Computed values

TeSeO (space group P2$_{1}$/m, monoclinic), (001) face, Se termination above Te, from the bulk band edges | HSE06 | E$_{vac}$ − E$_{CBM}$: 4.33 eV
Ba$_{2}$CdB$_{2}$O$_{6}$, (100) thin film, about 8 Å thick, with Sr for the outermost Ba | HSE12s | E$_{vac}$ − E$_{CBM}$: 1.53 eV